We ran HSE06+BSE on orthorhombic ordered Sc0.25Ga0.25Al0.5N (space group Pmm2, no. 25) and found that its refractive index at 589 nm including excitonic effects is 2.393.
When a random mixed crystal of LaY0.125In0.875O3 (space group Pnma, no. 62) is calculated with HSE06, the calculated band gap in the presence of spin-orbit coupling is 4.58 eV and the calculated band gap bowing parameter is -0.02 eV.
We ran r2SCAN on orthorhombic NiMgB4 (space group Pbam, no. 55) and found that its partial DOS of Ni 3d states at EF per eV and Ni atom is 0.72 and its partial DOS of B 2p states at EF per eV and B atom is 0.24.
When the point defect V_N in triclinic C15H15NO8 (space group P-1, no. 2) is calculated with r2SCAN+rVV10 with HSE06 band edges, the N_unpaired (q = 0) is 1 and the N_unpaired (q = -1) is 0.00.
We ran r2SCAN on orthorhombic In4ZrSc5 (space group Pmmm, no. 47) and found that its E_f is -0.42 eV per atom.
When hexagonal MgRb6O4 (space group P6_3mc, no. 186) is calculated with r2SCAN, the EFG Vzz (Mg) is -0.28 ×10²¹ V/m², the asymmetry parameter η of the Mg EFG tensor is 0.00, the magnitude of e²qQ/h at the Mg site is 1.36 MHz and the position of the highest-frequency peak in the magnesium NQR spectrum is 0.408 MHz.
When Ta3W3Au2 (space group R32) (1 + 1 superlattice) is calculated with LDA (remark: doubtful: it includes the strain energy of another functional's geometry), the E_f is 0.13 eV per atom.
We ran r2SCAN on orthorhombic Al3Zr2 (space group Fdd2, no. 43) and found that its volume per atom is 18.6 Å³ per atom.